[r2SCAN meta-GGA] LaOSbZn (P4/nmm, tetragonal) (remark: without LO-TO splitting): top optical phonon = 390 cm-1
[r2SCAN meta-GGA] AgBaGeNaSe4 (I-4, tetragonal), lattice parameters set to NaBaAgSnSe4 values (remark: without LO-TO splitting): top optical phonon = 262 cm-1
[r2SCAN meta-GGA] Nd2HfS5 (Pnma) (remark: without LO-TO splitting): top optical phonon = 347 cm-1
[r2SCAN meta-GGA] Ti8In (I4/mmm) (remark: without LO-TO splitting): top optical phonon = 270 cm-1
[r2SCAN meta-GGA] Ba4GeP (P4/mmm, tetragonal), sheared by +3.6% between the [110] and [001] axes (remark: without LO-TO splitting): top optical phonon = 188 cm-1
[HSE12] LiRh2Zr (P4/mmm, tetragonal) (remark: without LO-TO splitting): top optical phonon = 453 cm-1
[r2SCAN meta-GGA] Cu6NbSe8Ta (F-43m, cubic) (remark: without LO-TO splitting): top optical phonon = 319 cm-1
[PET-OMAD-S (machine-learned potential)] Ag2CaI4 (C2/m, monoclinic) (remark: without LO-TO splitting): top optical phonon = 183 cm-1